1. CdCl2-type MnCl2: r2SCAN volume of the unit cell (hexagonal axes, Z = 3) 213.8 Å³, volume per atom 23.75 Å³
2. tetragonal MgHg4S4Te in I-4m2: r2SCAN volume of the unit cell 541.3 Å³, number of formula units Z 2, volume per atom 27.06 Å³